DFT results

Crystal & Symmetry & Case & Method & Remark & Result \\
\hline
ZrIr$_{8}$ & I4/mmm & - & MACE-MPA-0 (machine-learned potential) & - & incompressibility 349 GPa \\
I4/mmm Gd2BiO2(001) on I4/mmm Sr4P2O(001) & - & - & r2SCAN+rVV10 & - & shortest film–substrate distance 2.70 angstrom; dipole potential step across the interface 1.78 eV \\
(11$\bar{2}$0) Co$_{2}$Pd$_{2}$Ni surface & R3m & film thickness 3.9 Å & HSE06 & doubtful: the run may have ended in a false, metastable or unconverged electronic or spin state & work function 4.30 eV \\
ScTiCuGa & P4mm & - & PBEsol & - & volume per atom 15.9 Å3/atom \\
ScPd2In4 & P4/mmm & (001) surface, ending in half a plane of Pd over 2 In & r²SCAN & - & scalar surface stress ½ Tr f (positive if tensile) -1.4 N/m \\
SnAsTe glass (atomic ratio Sn:As:Te = 12:23:65) & - & - & r2SCAN+rVV10 & a learned potential made the glass & density 5.676 g/cc; elastic modulus 21.854 GPa; average number of nearest neighbors per atom 2.603; mean nearest-neighbour bond distance 2.796 angstrom; per-atom formation energy 0.043 eV/atom \\
monoclinic HfO2 & P21/c & Nb on Hf's site next to a vacancy of Hf & r²SCAN & the host may rearrange around Nb_Hf–v_Hf(+1); Nb_Hf–v_Hf can rearrange into a lower defect & E(+1/-3) - E$_{VBM}$ 0.97 eV \\
Ba$_{2}$Ta$_{2}$O$_{7}$ & Cmcm & - & r2SCAN+rVV10 & - & volume per atom 14.5 Å3/atom \\
(110) Li$_{2}$FeBr$_{4}$ surface & Cmmm & terminated by half a layer of Li, with 2 Br beneath & r2SCAN+U & - & onset of empty surface states below the bulk CB edge 0.26 eV; scalar surface stress ½ Tr f (positive if tensile) -0.1 N/m \\
ErAgPb & P$\bar{6}$2m & - & MACE-MPA-0 (machine-learned potential) & - & volume per atom 24.4 Å3/atom \\
TlRhNpSe$_{3}$ & Cmcm & 237Np Mössbauer spectrum & r2SCAN+rVV10 & - & Np isomer shift relative to NpAl$_{2}$ 4 mm/s \\
Rb2UBr6 & Fm-3m & - & TM & doubtful & electronic DOS in a window of about ±0.2 eV centered on the Fermi energy 1.045 states/eV per atom; spin polarisation of the electronic states near the Fermi level 100 % \\